Simulation summary

With HSE06 hybrid DFT, we obtain for a complex of a N vacancy and an O-on-N antisite in sinoite (Si2N2O) (remark: shallow levels aren't counted) an upper limit of the stable charge-state range of 2 e and a min. stable charge state of -2 e.

Calculations on a complex of a Nb-on-Sn substitution and an In-on-Sn substitution in rutile SnO2 with HSE06 hybrid DFT (remark: shallow levels aren't counted) yield an upper limit of the stable charge-state range of 1 e and a min. stable charge state of 0 e.

With HSE06 hybrid DFT, we obtain for a vacancy of Al next to a vacancy of As in zinc-blende AlAs (F-43m) (remark: shallow levels aren't counted) an upper limit of the stable charge-state range of 2 e and a min. stable charge state of -2 e.